1. AuRa (Pnma, orthorhombic): r²SCAN with the coupling to phonons electronic specific heat coefficient γ calculated with r2SCAN 2.98 mJ/(mol K²)
2. Hf6ScN8 (Fm-3m, cubic): r²SCAN with the coupling to phonons electronic specific heat coefficient γ calculated with r2SCAN 6.55 mJ/(mol K²)
3. Cr2BeSiB2 (Amm2): r²SCAN with the coupling to phonons electronic specific heat coefficient γ calculated with r2SCAN 4.65 mJ/(mol K²)
4. Cu3Pt4La2 (Cmce, orthorhombic): r²SCAN with the coupling to phonons electronic specific heat coefficient γ calculated with r2SCAN 10.96 mJ/(mol K²)